Calculated properties

Within r2SCAN+rVV10, Pb9As4S15 (R3m) is found to have a ⟨q_Bader⟩(Pb) of 1.09 e, a ⟨q_Bader⟩(As) of 0.82 e and a ⟨q_Bader⟩(S) of -0.87 e.
Within r²SCAN, a (0001) slab of molybdenum dinitride (MoN₂) (No. 187) (N-terminated, with Mo beneath, from the bulk band edges) is found to have a surface electron affinity χ of 5.61 eV.
Within r2SCAN+D4, In₃Ga₂P₃As₂ (No. 44) (+1% biaxial strain in the (001) plane) is found to have a V/N of 24.5 Å³ per atom.
Within r²SCAN, PuTa₄O₁₂ (No. 139) is found to have an n-type DOS effective mass of 14 mₑ, an electron effective density of states (Nc) at 300 K of 1.3e+21 cm⁻³, an energy offset of the next same-spin conduction band of 0.05 eV, an effective mass of a hole (m*h) of 7.1 mₑ, a density of states effective mass of holes of 6.2 mₑ and a Nv at 300 K of 3.9e+20 cm⁻³.